At the MACE-MPA-0 (machine-learned potential) level, HfZrNiP (P21/m) shows a cell volume (8 atoms) of 131.0 Å³.
According to r²SCAN+U, MnSeO4·H2O (C2/c) has a cell volume (36 atoms) of 415.8 Å³ and a volume per atom of 11.55 Å³.
According to WC, RbBiTe2 (P63/mmc) has a cell volume (8 atoms) of 304.6 Å³ and a volume per atom of 38.07 Å³.
According to PBE, cesium hexafluorotitanate (P$\bar{3}$m1) has a cell volume of 178.7 Å³ and a number of atoms in the cell of 9.
At the HSEsol level, CaMg$_7$Cd$_8$Te$_8$Se$_8$ (P1) shows a cell volume of 974.4 Å³ and a number of formula units Z of 1.
According to vdW-DF3-opt2, lanthanum oxybromide (P4/nmm) has a cell volume (6 atoms) of 126.4 Å³ and a volume per atom of 21.06 Å³.
At the r²SCAN level, InAl$_3$SbAs$_3$ (P1) shows a cell volume of 411.8 Å³ and a number of formula units Z of 2.
According to HSE06, Ga4SnSb2Se (I-42m) has a cell volume of 447.4 Å³ and a number of formula units Z of 2.
According to r²SCAN+D3(BJ), Hg$_4$At$_3$Br$_5$ (Cm) has a cell volume (Z = 2) of 874.6 Å³ and a volume per atom of 36.44 Å³.
At the SevenNet-0 (machine-learned potential) level, CsGe (Cmcm) shows a cell volume of 325.4 Å³ and a number of formula units Z of 4.
At the r²SCAN level, Mo3S4 (R-3) shows a cell volume (hexagonal axes, 42 atoms) of 810.6 Å³ and a volume per atom of 19.30 Å³.
According to HSE06, barium titanium selenide (Pm$\bar{3}$m) has a cell volume of 127.2 Å³ and a number of formula units Z of 1.